MS-PBEl run on HfPdCdAl in F-43m finished: mean density of states in a window of roughly ±0.2 eV centred on E_F = 0.350 states/eV per atom, mean magnitude of the group velocity on the Fermi surface = 6.766 10⁵ m/s
r2SCAN run on CaNi4Ga2 in P42/mnm finished: real part of the dielectric constant at a wavelength of 633 nm = -8.6, Im(ε) at 633 nm = 20
r2SCAN run on HfCo2B2 in I4/mmm, (100) surface, 3.4 Å film finished: surface energy σ = 3.41 J/m^2
r2SCAN+rVV10 run on CsCeCdSe3 in Cmcm, temperature: 300 K finished: phonon frequency below which 50% of the heat is carried = 39 1/cm, phonon frequency below which 90% of the heat is carried = 111 1/cm
r2SCAN run on Ag2Cr2GeS6 in C2/m finished: m_e* = 2.20 m_e
r2SCAN run on FeCoAlSi in Pmmm finished: magnetic Curie temperature = 87 K, magnetic transition temperature (MFA) = 148 K, Θ_CW = 148 K, bandwidth of spin-wave excitations = 281 meV
r2SCAN run on BaAu5 in R32 finished: density of states at the Fermi energy = 0.27 per eV per atom
r2SCAN+U shifted to the HSE06 gap run on NaV(SO4)2 in R-3 finished: zero-frequency electronic refractive index = 1.69, electronic dielectric constant = 2.86, n(589 nm) = 1.71, birefringence Δn at long wavelengths = 0.004, birefringence at 589 nm = 0.002, Abbe number V_d = 40